Task: estimate the r2SCAN meta-GGA result for Sr₂ZnO₃ [Immm].
Answer: electron effective mass 0.55 m0

Task: estimate the HSE06+D3(BJ) result for C₈H₄N₂S₂ [P2₁/c] (at 6 GPa).
Answer: calculated band gap 3.26 eV

Task: estimate the r²SCAN with HSE06 band edges result for Ba on Y's site in cubic Y2O3 [Ia-3] (site 8a at 0 0 0) (remark: further charges may be stable).
Answer: ZPL energy for electron capture by the 0 charge state 4.51 eV, reorganisation energy λ for electron capture by a centre of charge 0 1.18 eV, mean phonon energy ħω for electron capture at q = 0 52 meV, lower limit of the Huang-Rhys parameter for electron capture at q = 0 22.8, classical NMP barrier (e⁻ capture, initial charge state 0) 2.36 eV and emission maximum assuming radiative electron capture by a center of charge 0 3.33 eV

Q: What does r2SCAN meta-GGA give for Ag₅Au₄Ga [P-1]?
A: The Ag 4d PDOS at E_F (states/eV/Ag atom) is 0.046, the Au 5d PDOS at E_F (states/eV/Au atom) is 0.081, the Ga 4s PDOS at E_F (states/eV/Ga atom) is 0.12 and the Ga 4p PDOS at E_F (states/eV/Ga atom) is 0.49.

Q: What does r²SCAN+rVV10 give for PtO2(O2) [C2/m]?
A: The first-neighbor distance r(O–O) is 1.20 Å and the minimum Pt–O interatomic distance is 2.03 Å.

Task: estimate the r2SCAN meta-GGA result for ZrPdSi3 [P2/m].
Answer: Re(ε) at 633 nm 4.3 and imaginary permittivity ε″ at 633 nm 24

Task: estimate the PET-MAD-S 1.6 (machine-learned potential) result for PdPtIn₃Ga [Pma2] (2 + 2 superlattice).
Answer: shear modulus (VRH average) 18.24 GPa, Young's modulus (Voigt–Reuss–Hill average) 51.27 GPa, VRH Poisson's ratio 0.406, isotropic aggregate V_P 3.481 km s⁻¹, transverse sound velocity v_t of the polycrystalline aggregate 1.388 km s⁻¹ and Debye temperature from elastic constants 169.9 K

Q: What does r2SCAN meta-GGA give for CeScS₃ [Pnma]?
A: The elastic constant C11 is 154 GPa, the elastic constant C12 is 54.8 GPa, the elastic constant C13 is 62.8 GPa, the elastic constant C22 is 127 GPa, the elastic constant C23 is 46.0 GPa and the elastic constant C33 is 104 GPa.

Q: What does r2SCAN meta-GGA give for Y₂RuIr₃Ga₄ [P-4m2]?
A: The modulus of elasticity in shear is 24.0 GPa, the Young's modulus E is 68.4 GPa, the Poisson's ratio is 0.42, the mass density is 10.4 g cm⁻³, the B is 145 GPa and the universal anisotropy factor A_U is 1.4.

Task: estimate the r²SCAN+rVV10 with HSE06 band edges result for a V_Cs center in CsOH·3H₂O [P2₁/c] (in the growth that favours it most) (remark: further charges may be stable).
Answer: formation energy (E_F = E_g/2) 0.78 eV

Q: What does HSE06 + SOC give for BaSrTi2N4 [P4mm]?
A: The intrinsic σ/τ along the a axis at 900 K is 0.00028 ×10¹⁸ per Ω m s.

Q: What does r²SCAN+rVV10 give for C₁₀H₁₇N₃O₄ [P2₁]?
A: The average QTAIM charge of C is 0.57 e, the average QTAIM charge of H is 0.19 e, the average QTAIM charge of O is -1.26 e and the average QTAIM charge of N is -1.31 e.

Q: What does GGA-PBEsol give for KHCl2 [I4/mcm]?
A: The calculated smallest valence-to-conduction band gap at the same k-point is 5.475 eV.

Q: What does HSE06 hybrid DFT give for the Ca_Hf–La_Hf pair in baddeleyite-type HfO₂ (remark: the host may rearrange around Ca_Hf–La_Hf(0); the host may rearrange around Ca_Hf–La_Hf(-1))?
A: The transition level ε(−1/0) measured from the VBM is 0.79 eV and the transition level ε(−1/0) measured down from the CBM is 4.90 eV.

Task: estimate the r2SCAN meta-GGA result for LaTiPt2Zn [I-4m2].
Answer: magnon bandwidth 58 meV

Q: What does r2SCAN meta-GGA give for Yb(IO₃)₃ [P2₁/c]?
A: The O 2p PDOS per atom integrated over occupied states is 4.9 and the centroid of the occupied O 2p PDOS (E_VBM = 0) is -2.22 eV.